First-principles data

Formula	Space group	System	Method	Remark	Result	measured
MoSiB4	Immm, #71	-	DFT-LDA	-	computed VBM–CBM gap 0.0 eV	-
Zn2SrGe2	C2/m, #12	-	r2SCAN meta-GGA	-	L* 78; a* 2; colour coordinate b* -2; C*_ab 3	-
Ir2Mn	Cm, #8	(100) surface, terminated by Ir over Mn	r2SCAN meta-GGA	-	WF 4.9 eV	-
amorphous Sn5Ge50Sb10Te35 (at.%)	-	-	r²SCAN+rVV10	a learned potential made the glass	mass density 5.63 g cm⁻³	-
PtSe2	R-3m, #166	mobile holes (h⁺)	HSE06 + spin-orbit coupling	-	maximum S²σ/τ at 300 K 8.5 ×10¹⁰ W/(m K² s); maximum S²σ/τ at 600 K 21 ×10¹⁰ W/(m K² s); maximum S²σ/τ at 900 K 36 ×10¹⁰ W/(m K² s)	-
Au5Rb8Cl	I-4, #82	-	r2SCAN meta-GGA	-	electric field gradient (EFG) V_zz at chlorine nuclei 0.58 ×10²¹ V/m²; EFG asymmetry parameter η at the Cl site 0.00; Cl quadrupolar coupling magnitude 1.14 MHz; highest-frequency Cl NQR line 0.570 MHz	-
Ba2SrSb2	P21/c	-	r²SCAN+rVV10 shifted to the HSE06 gap	-	refractive index (589 nm, nearly ⊥ bc plane) 3.51; index of refraction along b at a wavelength of 589 nm 3.55; refractive index at 9° from [001] at a wavelength of 589 nm 3.86	-
orpiment (As2S3)	-	geometry optimized at the r²SCAN+rVV10 level	DD-r²SCANH with spin-orbit coupling	-	computed E_g^dir 3.20 eV	As2S3 (phase not stated): smallest direct gap = 2.9 eV (single crystal, optical absorption and reflectivity)
Sc3Ru2Ga	P4/mmm	+2% biaxial strain in the (001) plane	r²SCAN+D3(BJ)-ATM	-	D(E) averaged from about 0.2 eV below to about 0.2 eV above E_F 0.457 states/eV per atom; strain-induced change in total energy 8.860 meV atom⁻¹; mean in-plane stress (negative in compression) 4.022 GPa	-
Li3FeH7	Cm	-	r2SCAN meta-GGA	-	ΔE(VB1–VB2) 0.00 eV	-
zincblende GeSi	-	Mg replacing Si (Mg_Si)	r²SCAN with HSE06 band edges	-	(0/-1) CTL above the VBM 0.24 eV; (0/-1) CTL below the CBM 0.86 eV; (-1/-2) CTL above the VBM 0.56 eV; (-1/-2) CTL below the CBM 0.54 eV	-
Zn2Rh3Hf2	C2/m, #12	-	r2SCAN meta-GGA	-	average interband ε₂ between 800 and 2500 nm 27	-
Cs2CaMnBr6	P-3m1	-	r²SCAN+U+rVV10 shifted to the HSE06 gap	-	photon energy at which the direct absorption coefficient reaches 1 μm⁻¹ 4.86 eV; computed onset–gap separation (E_onset − E_gap) 0.23 eV; photon energy at which the direct absorption coefficient reaches 10 μm⁻¹ 5.58 eV; absorption coefficient at 589 nm from direct transitions 0.00 per μm; theoretical maximum power conversion efficiency of a 0.5 μm thick solar cell from direct absorption 0.0 %	-
amorphous In69Zn18Hf13 oxide	-	-	r²SCAN+rVV10	a learned potential made the glass	mass density 7.134 g cm⁻³; Young modulus 111.752 GPa; average cation coordination number 5.478; mean bond length ⟨d⟩ 2.128 angstrom; formation energy -2.043 eV atom⁻¹	-
MoTl2O4	C2, #5	-	r²SCAN+rVV10	-	computed largest spacing between adjacent energy levels near the Fermi level 3.282 eV; computed ε(lowest unoccupied) − ε(highest occupied) 3.282 eV	-
GaLaSr2S5	Ccce, #68	-	r2SCAN meta-GGA	-	ρ 4.13 g cm⁻³; decomposition energy (negative if stable) 59 meV atom⁻¹; cohesion energy 4.79 eV atom⁻¹	-
RuYO3	Pnma, #62	+2.4% biaxial strain in (010), no Poisson relaxation	MACE-MPA-0 (machine-learned potential)	-	minimum optical phonon frequency ω_min at the Γ point (imaginary modes negative) 50.75 cm-1	-
Pt2TaS3Se3	P3m1, #156	-	r²SCAN+D3(BJ)	-	computed VBM–CBM gap 0.0 eV	-
HgCdZn2S3Se	Pm, #6	-	SCAN0	-	computed VBM–CBM gap 2.4 eV	-
InTiZr2C	P4/mmm, #123	-	r2SCAN meta-GGA	-	Ti quadrupolar coupling magnitude 76.0 MHz; highest-frequency Ti NQR line 16.3 MHz; electric field gradient (EFG) V_zz at indium nuclei -3.30 ×10²¹ V/m²; EFG asymmetry parameter η at the In site 0.00; In quadrupolar coupling magnitude 61.7 MHz; highest-frequency In NQR line 10.3 MHz	-
Ga2ZnPo4	P-42m, #111	-	r2SCAN meta-GGA	-	r2SCAN gap without SOC 0.28 eV	-
SnSc2Se4	C2/m, #12	-	HSE06 hybrid DFT	-	computed E_g^dir 1.37 eV; computed E_gap with SO coupling 0.59 eV; computed smallest direct gap including spin–orbit coupling (SOC) 1.34 eV	-
amorphous O66.67Hf16.67Si16.67	-	Ge replacing Si (Ge_Si)	HSE06 hybrid DFT	this method failed its lab check; a learned potential made the glass	SD of the (0/-1) level above E_V over sites 0.32 eV; SD of the (-1/-2) level above E_V over sites 0.39 eV; SD of the (0/-2) level above E_V over sites 0.31 eV	-
MoN2F4	P-1, #2	-	HSE06 hybrid DFT	-	high-frequency relative permittivity 2.17; refractive index (RI) 1.47; n_max − n_min 0.198; R (below E_g) 0.036; electronic polarizability 7.32 Å³ per formula unit	-